1. ScAu on a GaN(000-1) substrate: r2SCAN with HSE06 band edges (remark: this method failed its lab check) n-type barrier height 0.22 eV, p-type barrier height 2.93 eV